Calculated properties

| Formula | Space group | Functional | Shear modulus of elasticity [GPa] | Young's modulus (Y) [GPa] | Poisson ratio | ρ_calc [g/cm³] | Bulk modulus B [GPa] | Ranganathan–Ostoja-Starzewski anisotropy index |
|---|---|---|---|---|---|---|---|---|
| tetragonal Ta4NiRh | I422 | r²SCAN | 78.5 | 212 | 0.35 | 15.1 | 236 | 0.63 |
| monoclinic Sn3AsTeS | P2_1/m | r2SCAN+rVV10 | 12.6 | 33.4 | 0.32 | 5.34 | 29.0 | 2.9 |